Computed values

Within r2SCAN, Ba3 Cd4 Cu2 Ge6 [I4/mmm, no. 139] is found to have a cell volume V (Z = 2) of 698.1 Å³.

As2 Ga5 P3 [R3m, no. 160] was studied in r2SCAN, where its cell volume V (hexagonal axes) equals 636.2 Å³ and its number of formula units Z equals 3.

Cd3 S2 Se2 Te2 Zn3 [Cm, no. 8] was studied in r2SCAN+rVV10, where its cell volume V equals 623.8 Å³, its number of atoms in the cell equals 24 and its volume per atom equals 25.99 Å³.

Ca1 Cr1 I1 O2 [C2/m, no. 12] was studied in r2SCAN+U, where its cell volume V equals 416.2 Å³ and its number of atoms in the cell equals 20.

F6 Ti1 Zn1 [R-3, no. 148] was studied in r2SCAN+rVV10, where its cell volume V (hexagonal axes) equals 291.6 Å³ and its number of formula units Z equals 3.

Within r2SCAN, HfTi3V6Mo4 [Cm] is found to have a cell volume V of 423.3 Å³ and a number of atoms in the cell of 28.

Within MACE-MPA-0 (machine-learned potential), Ca2MgN2 [C2/m] is found to have a cell volume V of 348.0 Å³ and a number of formula units Z of 4.

Within vdW-DF-cx, RbSr3AsSe2 [P4/mmm] is found to have a cell volume V (Z = 1) of 251.2 Å³ and a volume per atom of 35.89 Å³.